At the DFT (PBEsol) level, Sc2IrAg (space group #225) shows a c44 of 54.75 GPa, a νH of 0.361, a longitudinal wave velocity of the polycrystalline aggregate of 4.532 km s⁻¹, an aggregate shear-wave velocity VS of 2.114 km s⁻¹ and a Debye temperature (elastic) of 272.8 K.
At the DFT (r2SCAN) level, Ta3Sb(PO4)6 (space group #146) shows a compression modulus of 56 GPa.
At the r2SCAN+U level, Sc2CrVO6 (space group #146) (300 K) shows a single-grain lattice thermal conductivity κl (a axis, 100 nm grain) of 9.5 W m⁻¹ K⁻¹, a lattice thermal conductivity κL of an individual 100 nm crystallite along the b axis of 9.5 W m⁻¹ K⁻¹ and a lattice thermal conductivity κL of an individual 100 nm crystallite along the c axis of 8.5 W m⁻¹ K⁻¹.
At the r2SCAN+rVV10 level, BaAs (space group #12) shows an enthalpy of formation of -1.26 eV atom⁻¹.
According to TM, AlScIn2N4 (space group #65) (remark: doubtful) has a hole eff. mass (directional harmonic avg.) of 0.609 m_e.
According to r2SCAN+rVV10, Cs2BeBr4 (space group #62) has an enthalpy of formation of -1.75 eV atom⁻¹.
According to DFT (r2SCAN), the neutral S vacancy (VS) in ScInS2 (space group #194) (S-rich limit) has a formation energy of 3.49 eV.
According to r2SCAN+rVV10, NaPbLaTe3 (space group #44) has a crystal density of 6.08 g/cm^3, an E_compound − E_competing phases of 12 meV atom⁻¹ and an atomisation energy per atom of 3.91 eV atom⁻¹.